Calculated properties

Within r²SCAN, AlGa$_2$PAs$_2$ in Imm2 is found to have a volume of the unit cell (Z = 2) of 263.4 Å³.
Pb$_2$Zn$_2$AsP$_2$Sb in C2 was studied in HSE03, where its volume of the unit cell (16 atoms) equals 430.3 Å³.
Within EAM (force field), Ag$_3$Ni in I4/mmm is found to have a volume of the unit cell of 126.8 Å³, a number of formula units Z of 2 and a volume per atom of 15.85 Å³.
Within HSE12+SOC, MoTiY$_2$CSi$_2$ in Cm is found to have a volume of the unit cell of 247.4 Å³ and a number of formula units Z of 2.
Sb$_8$Se$_3$ in R-3m was studied in r2SCAN+rVV10, where its volume of the unit cell (hexagonal axes) equals 966.9 Å³ and its number of formula units Z equals 3.
Within SevenNet-0 (machine-learned potential), Sn$_2$Ge$_2$SeTe$_3$ in P-1 is found to have a volume of the unit cell of 229.8 Å³ and a number of formula units Z of 1.
Sn$_3$GaV$_2$Zr$_3$ in P6$_3$/mcm was studied in GGA-PBE, where its volume of the unit cell (Z = 2) equals 351.2 Å³.
Ag2CrO4 in Pnma was studied in r2SCAN+rVV10, where its volume of the unit cell equals 374.4 Å³, its number of formula units Z equals 4 and its volume per atom equals 13.37 Å³.
Within LDA, wurtzite-stannite Cu$_2$MgSiS$_4$ is found to have a volume of the unit cell of 285.7 Å³, a number of formula units Z of 2 and a volume per atom of 17.86 Å³.
Zn$_2$Hg$_2$Se$_3$S in C2 was studied in PET-OMAD-S (machine-learned potential), where its volume of the unit cell equals 390.6 Å³ and its number of formula units Z equals 2.
RuP3 in P-1 was studied in r²SCAN, where its volume of the unit cell (Z = 4) equals 248.2 Å³.
CuPdPtHf in I-4m2 was studied in AM05, where its volume of the unit cell equals 119.8 Å³ and its number of formula units Z equals 2.
Within GGA-PBEsol, HgMg$_4$SeTe$_4$ in I-4 is found to have a volume of the unit cell of 639.4 Å³ and a number of atoms in the cell of 20.
RuCa$_2$O$_5$ in P2$_1$/c was studied in r2SCAN+rVV10, where its volume of the unit cell equals 452.5 Å³ and its number of atoms in the cell equals 32.
ZnHgO2 in C2/c was studied in optPBE-vdW, where its volume of the unit cell equals 225.2 Å³, its number of formula units Z equals 4 and its volume per atom equals 14.07 Å³.
InZrSbO6 in P21/c was studied in r2SCAN+rVV10, where its volume of the unit cell (36 atoms) equals 437.0 Å³.
Within GGA-PBEsol, PbTc$_2$Mo$_7$ in P4/nmm is found to have a volume of the unit cell of 326.2 Å³, a number of atoms in the cell of 20 and a volume per atom of 16.31 Å³.
Within vdW-DF-C09, SnGeBi$_4$Te$_8$ in Cm is found to have a volume of the unit cell of 913.9 Å³ and a number of formula units Z of 2.
PbZrBa$_2$O$_6$ in P4/mmm was studied in GGA-PBE, where its volume of the unit cell (Z = 1) equals 156.8 Å³.
Within r²SCAN, BeCu$_2$GeS$_4$ in I-4 is found to have a volume of the unit cell (Z = 2) of 274.4 Å³ and a volume per atom of 17.15 Å³.
Within GGA-PBE, SnO$_2$ in Fd-3m is found to have a volume of the unit cell of 712.2 Å³, a number of formula units Z of 8 and a volume per atom of 29.68 Å³.
Within TM, HgBeGe$_2$P$_4$ in I-4 is found to have a volume of the unit cell of 311.0 Å³ and a number of atoms in the cell of 16.
Within SCAN, Fe3Ge in Pm-3m is found to have a volume of the unit cell (Z = 1) of 48.35 Å³.
Cd$_2$Ag$_4$SiGeS$_8$ in Pm was studied in HSE, where its volume of the unit cell equals 365.8 Å³ and its number of formula units Z equals 1.
CoFeLu$_2$C$_2$ in Pmmm was studied in GGA-PBEsol, where its volume of the unit cell (6 atoms) equals 83.16 Å³.
trigonal silver fulminate (AgNCO) was studied in rev-vdW-DF2, where its volume of the unit cell (hexagonal axes, Z = 18) equals 1188 Å³ and its volume per atom equals 16.49 Å³.
NaKGe$_2$Br$_6$ in C2/c was studied in r2SCAN+rVV10, where its volume of the unit cell equals 1225 Å³, its number of formula units Z equals 4 and its volume per atom equals 30.62 Å³.
Within r2SCAN+rVV10, Zn$_9$Mg$_2$Ac$_3$ in Immm is found to have a volume of the unit cell (28 atoms) of 598.9 Å³.
ReCsH$_2$Br$_8$ in C2/m was studied in r2SCAN+rVV10, where its volume of the unit cell equals 712.3 Å³, its number of formula units Z equals 2 and its volume per atom equals 29.68 Å³.
Within TPSS, ZrSrTeO$_6$ in P312 is found to have a volume of the unit cell (9 atoms) of 137.3 Å³ and a volume per atom of 15.26 Å³.
Zn$_3$Sn$_2$CaO$_6$ in P4mm was studied in r2SCAN+D3(BJ), where its volume of the unit cell equals 187.2 Å³ and its number of formula units Z equals 1.
CuRh$_2$Nb in Fm-3m was studied in GGA-PBEsol, where its volume of the unit cell (16 atoms) equals 223.7 Å³ and its volume per atom equals 13.98 Å³.